Computed values

| crystal | symmetry | method | result |
|---|---|---|---|
| Ti₄AlPN₂ | P6̄m2 | r2SCAN | electric field gradient (EFG) Vzz at nitrogen nuclei 0.08 ×10²¹ V/m²; EFG asymmetry parameter η at the N site 0.00; size of the N NMR quadrupolar coupling CQ 0.038 MHz; highest NQR transition frequency for N 0.028 MHz |
| Hg₄SSe₂Te | P4̄m2 | PBEsol | volume per atom 29.4 A^3/atom |